Simulation summary

Calculations on Cu₂Pt₂Co₃ (space group I4/mmm, No. 139) with GGA-PBE yield a unit-cell volume (14 atoms) of 177.8 Å³ and a volume per atom of 12.70 Å³. Calculations on Sn₅Si₄C (space group Imm2, No. 44) with GGA-PBEsol yield a unit-cell volume of 474.6 Å³ and a number of formula units Z of 2. With r²SCAN, we obtain for Co(C₆H₆O₂N₄S)₂(NO₃)₂ (space group P1̄, No. 2) a unit-cell volume (Z = 1) of 527.3 Å³. With r²SCAN, we obtain for In₄HfC₄ (space group P3̄m1, No. 164) a unit-cell volume of 284.0 Å³, a number of atoms in the cell of 18 and a volume per atom of 15.78 Å³.